{"compound": "Sc3InS6", "space_group": "No. 146", "system": "F-for-S substitution, 9b position, fractional coordinates 0.0, 0.69, 0.6, optimal growth conditions for forming the defect", "method": "r2SCAN with HSE06 band edges", "remark": "further charges may be stable", "formation energy at the VBM for charge state +1 [eV]": -0.79}
{"compound": "CdMoTeO6", "space_group": "P-421m", "system": "In on Cd's site, in the growth that favours it most", "method": "r2SCAN+rVV10 with HSE06 band edges", "remark": "further charges may be stable", "formation energy at the VBM for charge state +1 [eV]": -2.62}
{"compound": "MgBeS2", "space_group": "No. 122", "system": "missing Be atom, Δμ at the growth limit of lowest defect ΔHf", "method": "r2SCAN with HSE06 band edges", "remark": "further charges may be stable", "formation energy at the VBM for charge state +2 [eV]": 0.87, "formation energy at the VBM for charge state 0 [eV]": 2.57, "formation energy at the VBM for charge state -1 [eV]": 3.76, "formation energy at the VBM for charge state -2 [eV]": 5.98}
{"compound": "Si2ON2", "space_group": "No. 36", "system": "Zn-for-Si substitution, Δμ at the growth limit of lowest defect ΔHf", "method": "r2SCAN with HSE06 band edges", "formation energy at the VBM for charge state -1 [eV]": 6.97, "formation energy at the VBM for charge state -2 [eV]": 9.55}
{"compound": "KCuZrSe3", "space_group": "Cmcm", "system": "F on Se's site, site 8f at 0 0.38 0.55, in the growth that favours it most", "method": "r2SCAN with HSE06 band edges", "remark": "further charges may be stable", "formation energy at the VBM for charge state +1 [eV]": 0.53}
{"compound": "Rb2(OH)Br", "space_group": "No. 11", "system": "missing O atom, Δμ at the growth limit of lowest defect ΔHf", "method": "r2SCAN+rVV10 with HSE06 band edges", "remark": "further charges may be stable", "formation energy at the VBM for charge state +2 [eV]": -2.81, "formation energy at the VBM for charge state +1 [eV]": -0.76, "formation energy at the VBM for charge state 0 [eV]": 0.33}
{"compound": "ZnP4", "space_group": "No. 92", "system": "Si-for-P substitution, 8b position, fractional coordinates 0.07, 0.68, 0.8, optimal growth conditions for forming the defect", "method": "r2SCAN with HSE06 band edges", "formation energy at the VBM for charge state 0 [eV]": 1.56, "formation energy at the VBM for charge state -1 [eV]": 1.57}
{"compound": "Li5ReO6", "space_group": "No. 12", "system": "O self-interstitial, Δμ at the growth limit of lowest defect ΔHf", "method": "r2SCAN with HSE06 band edges", "formation energy at the VBM for charge state +3 [eV]": -0.37, "formation energy at the VBM for charge state +2 [eV]": 0.25, "formation energy at the VBM for charge state +1 [eV]": 1.07, "formation energy at the VBM for charge state 0 [eV]": 3.30, "formation energy at the VBM for charge state -2 [eV]": 11.25}
{"compound": "TmAgSe2", "space_group": "No. 19", "system": "Zr-for-Tm substitution, Δμ at the growth limit of lowest defect ΔHf", "method": "r2SCAN with HSE06 band edges", "formation energy at the VBM for charge state +1 [eV]": -0.15, "formation energy at the VBM for charge state 0 [eV]": 1.14, "formation energy at the VBM for charge state -1 [eV]": 3.05}
{"compound": "rhombohedral Sb2Te3", "space_group": "R-3m", "system": "Al on Sb's site, in the growth that favours it most", "method": "r2SCAN+rVV10 with HSE06 band edges", "remark": "further charges may be stable", "formation energy at the VBM for charge state 0 [eV]": 0.25}
{"compound": "tetragonal SrTiO3", "space_group": "I4/mcm", "system": "Ce on Sr's site, in the growth that favours it most", "method": "r2SCAN with HSE06 band edges", "remark": "further charges may be stable; By its imaginary polar vibration the perfect crystal would distort at 0 K, and these numbers are for the undistorted form", "formation energy at the VBM for charge state +2 [eV]": -5.42, "formation energy at the VBM for charge state +1 [eV]": -3.44}
{"compound": "α-As2Se3", "system": "interstitial Ni atom, Δμ at the growth limit of lowest defect ΔHf", "method": "r2SCAN+rVV10 with HSE06 band edges", "remark": "further charges may be stable", "formation energy at the VBM for charge state +3 [eV]": 0.01, "formation energy at the VBM for charge state +2 [eV]": -0.24, "formation energy at the VBM for charge state +1 [eV]": 0.25, "formation energy at the VBM for charge state 0 [eV]": 0.99}
{"compound": "ScInSe2", "space_group": "R3m", "system": "Ni on Sc's site, in the growth that favours it most", "method": "r2SCAN+rVV10 with HSE06 band edges", "remark": "further charges may be stable", "formation energy at the VBM for charge state -1 [eV]": 1.82, "formation energy at the VBM for charge state -2 [eV]": 2.29, "formation energy at the VBM for charge state -3 [eV]": 2.40}
{"compound": "CsLiCN2", "space_group": "P2/c", "system": "Zn on Li's site, in the growth that favours it most", "method": "r2SCAN with HSE06 band edges", "formation energy at the VBM for charge state +1 [eV]": -1.00, "formation energy at the VBM for charge state -1 [eV]": 5.50}
{"compound": "Mg2VN3", "space_group": "Cmc21", "system": "Mg on V's site, in the growth that favours it most", "method": "r2SCAN with HSE06 band edges", "formation energy at the VBM for charge state -3 [eV]": 9.81}
{"compound": "Sr6SnO8", "space_group": "No. 225", "system": "Sr self-interstitial, Δμ at the growth limit of lowest defect ΔHf", "method": "r2SCAN with HSE06 band edges", "remark": "further charges may be stable", "formation energy at the VBM for charge state +2 [eV]": -5.24, "formation energy at the VBM for charge state +1 [eV]": -1.42, "formation energy at the VBM for charge state 0 [eV]": 2.51}